First-principles data

Pb3ZrTi2O9 (space group Cm), Al_{Zr} center, defect formation energy minimized over growth conditions | r²SCAN with HSE06 band edges (remark: further charges may be stable) | formation energy at the VBM for charge state +1 1.45 eV | formation energy at the VBM for charge state 0 1.58 eV | formation energy at the VBM for charge state -1 1.79 eV
Li2Ti6O13 (lithium hexatitanate) (space group C2/m), Li_{i} center, defect formation energy minimized over growth conditions | r²SCAN with HSE06 band edges (remark: further charges may be stable) | formation energy at the VBM for charge state +1 -3.32 eV
YSc5N6 (space group C2/m), Sc_{i} center, defect formation energy minimized over growth conditions | r²SCAN with HSE06 band edges (remark: further charges may be stable) | formation energy at the VBM for charge state +1 4.38 eV | formation energy at the VBM for charge state 0 5.34 eV
Ba4Ti3O10 (space group Fmm2), Al_{Ti} center, Wyckoff 8c, x = 0, y = 0.14, z = 0.49, in the chemical potential limit that most favors the defect | r²SCAN with HSE06 band edges | formation energy at the VBM for charge state +1 1.07 eV | formation energy at the VBM for charge state -1 2.23 eV
ilmenite-type zinc metatitanate, Zn_{i} center, defect formation energy minimized over growth conditions | r²SCAN with HSE06 band edges (remark: further charges may be stable) | formation energy at the VBM for charge state +2 -4.61 eV | formation energy at the VBM for charge state 0 3.17 eV
InGeSe (space group R-3m), V_{Ge} center, defect formation energy minimized over growth conditions | r²SCAN+rVV10 with HSE06 band edges | formation energy at the VBM for charge state -1 2.63 eV | formation energy at the VBM for charge state -2 3.10 eV | formation energy at the VBM for charge state -3 4.71 eV
ordered Mg0.125Zn0.875O (space group P3m1), Mg_{Zn} center, 1b site (1/3, 2/3, 0.5), under the growth conditions most favorable for the defect | r²SCAN with HSE06 band edges | formation energy at the VBM for charge state 0 0.10 eV
Tm3B5O12 (space group Pmna), C_{O} center, Wyckoff position 4g (0.25, 0.34, 0.25), chemical potential limit giving the lowest defect formation energy | r²SCAN with HSE06 band edges (remark: further charges may be stable) | formation energy at the VBM for charge state -2 12.48 eV
La4SiO8 (space group Pnma), interstitial La, in the growth that favours it most | r²SCAN with HSE06 band edges (remark: further charges may be stable) | formation energy at the VBM for charge state +4 -5.95 eV | formation energy at the VBM for charge state +3 -5.67 eV | formation energy at the VBM for charge state +2 -1.76 eV
beta-carborundum, O_{C} center, defect formation energy minimized over growth conditions | r²SCAN with HSE06 band edges (remark: further charges may be stable) | formation energy at the VBM for charge state +2 -0.68 eV | formation energy at the VBM for charge state +1 1.25 eV
AgCuCdSiS4 (space group I-4), F_{S} center, defect formation energy minimized over growth conditions | r²SCAN with HSE06 band edges | formation energy at the VBM for charge state +1 0.27 eV | formation energy at the VBM for charge state 0 2.05 eV | formation energy at the VBM for charge state -1 3.99 eV | formation energy at the VBM for charge state -2 6.71 eV
Cd3O2S (space group Cc), V_{O} center, 4a site, fractional coordinates 0.41, 0.26, 0.64, growth limit where the defect forms most readily | r²SCAN with HSE06 band edges (remark: further charges may be stable) | formation energy at the VBM for charge state +2 -1.79 eV | formation energy at the VBM for charge state 0 0.37 eV